With r²SCAN, we obtain for Co2Fe4Li5As6 (Pmm2) a cell volume V (Z = 1) of 291.4 Å³ and a volume per atom of 17.14 Å³.
With HSE06, we obtain for AlTi4MgC2 (P-6m2) a cell volume V (Z = 1) of 115.7 Å³.
Calculations on Sn3GeS8 (P2/m) with PET-OMAD-S+D3(BJ) (machine-learned potential) yield a cell volume V of 243.8 Å³ and a number of formula units Z of 1.
Calculations on ScVB4 (Pmmm) with MACE-MPA-0 (machine-learned potential) yield a cell volume V of 52.80 Å³ and a number of atoms in the cell of 6.
With r²SCAN, we obtain for Sm2O4 (C2/m) a cell volume V (Z = 2) of 166.2 Å³.
With HISS, we obtain for CoIr4 (R-3m) a cell volume V (hexagonal axes, Z = 3) of 205.0 Å³.
With MACE-MPA-0+D3(BJ) (machine-learned potential), we obtain for SnIn2O5 (Cmcm) a cell volume V of 461.3 Å³ and a number of formula units Z of 4.
Calculations on SnIn2CdAs4 (I-42m) with PET-OMAD-S (machine-learned potential) yield a cell volume V (Z = 2) of 450.6 Å³.
With PBEsol, we obtain for Bi4InAlSe8 (P2/m) a cell volume V of 363.0 Å³, a number of atoms in the cell of 14 and a volume per atom of 25.93 Å³.
Calculations on Ni8Hf (I4/mmm) with r²SCAN yield a cell volume V (Z = 2) of 206.5 Å³ and a volume per atom of 11.47 Å³.
Calculations on C14 Mn2Sc with BLYP yield a cell volume V of 173.4 Å³ and a number of atoms in the cell of 12.
Calculations on Ba2BiFeS5 (Pnma) with HSEsol yield a cell volume V (Z = 4) of 936.0 Å³.
With r²SCAN+D4, we obtain for Ti3Se2S4 (C2/m) a cell volume V (18 atoms) of 369.9 Å³.
Calculations on MnSi (Pm-3m) with LDA yield a cell volume V of 20.68 Å³ and a number of formula units Z of 1.
With MACE-MPA-0 (machine-learned potential), we obtain for Sn2BiTaO6 (Fm-3m) a cell volume V of 626.3 Å³ and a number of atoms in the cell of 40.
Calculations on Li4SrSb2 (R-3m) with PBEsol yield a cell volume V (hexagonal axes, 21 atoms) of 473.4 Å³.
With r²SCAN+D3(BJ), we obtain for xenon (Xe) (Fm-3m) a cell volume V (4 atoms) of 244.9 Å³ and a volume per atom of 61.23 Å³.
With LDA, we obtain for HgAg2SiS2Se2 (Fmm2) a cell volume V of 726.6 Å³, a number of formula units Z of 4 and a volume per atom of 22.71 Å³.
Calculations on Bi2SnTi6 (P-62m) with HISS yield a cell volume V (9 atoms) of 173.7 Å³.
With PET-MAD-S 1.6 (machine-learned potential), we obtain for Cd2BaF6 (Immm) a cell volume V of 270.4 Å³ and a number of formula units Z of 2.
Calculations on Ac2BaH8 (Immm) with r²SCAN yield a cell volume V (22 atoms) of 315.7 Å³.
With PET-OMAD-S (machine-learned potential), we obtain for CdK2Br2Cl2 (C2/m) a cell volume V of 418.0 Å³, a number of atoms in the cell of 14 and a volume per atom of 29.85 Å³.
Calculations on Al2In3BAs6 (Cm) with PET-OMAD-S (machine-learned potential) yield a cell volume V of 568.2 Å³ and a number of atoms in the cell of 24.
With r²SCAN, we obtain for pyrochlore Pt2Lu2O7 a cell volume V of 1025 Å³ and a number of atoms in the cell of 88.